r²SCAN run on Ga4Sb3As (I-42m) finished: electron-phonon coupling λ with 0.05 holes per atom in r2SCAN = 0.23, logarithmic mean energy of the phonons that couple with 0.05 holes per atom in r2SCAN = 14.5 meV, superconducting temperature by anisotropic theory with 0.05 holes per atom in r2SCAN = 0.0 K, superconducting temperature with 0.05 holes per atom in r2SCAN = 0.0 K
r2SCAN+U shifted to the HSE06 gap run on KCeTiO4 (P4/nmm, No. 129) finished: refractive index at 589 nm (across c) = 2.05, refractive index at 589 nm (along c) = 2.08
HSE06 run on LiSrAs (Pnma) finished: computed band gap = 1.72 eV
r²SCAN run on Cu6InGe (Pmm2) finished: field gradient Vzz (In) = -2.06 ×10²¹ V/m², field gradient's asymmetry (In) = 0.34, quadrupole coupling size (In) = 38.4 MHz, highest NQR line (In) = 6.34 MHz, field gradient Vzz (Ge) = 2.85 ×10²¹ V/m², field gradient's asymmetry (Ge) = 0.80
r²SCAN run on amorphous Cu-Zr-Zn-Si (27 at.% Zr, 26 at.% Zn and 16 at.% Si, balance Cu) (remark: a learned potential made the glass; some cells are partly ordered) finished: harmonic heat capacity (500 K) = 0.369 J/(g K), harmonic heat capacity (600 K) = 0.372 J/(g K)
r²SCAN run on Sr3Zn2P4 (C2/m, No. 12) finished: vibrational free energy (50 K) = 32 meV/atom, vibrational free energy (100 K) = 28 meV/atom, vibrational free energy (200 K) = 9 meV/atom, vibrational free energy (298 K) = -20 meV/atom, vibrational free energy (600 K) = -154 meV/atom, vibrational free energy (1000 K) = -389 meV/atom
r²SCAN run on AgZn3(CO3)4 (C2, No. 5), 300 K finished: frequency below which heat is carried (50%) = 52 cm-1, frequency below which heat is carried (90%) = 157 cm-1
r2SCAN+rVV10 run on GdPSe2S2 (P-1, No. 2) finished: electron mass (at 15° from the normal to the ac plane) = 0.62 m_e, electron mass (at 5° from a) = 1.3 m_e, electron mass (at 15° from c) = 2.1 m_e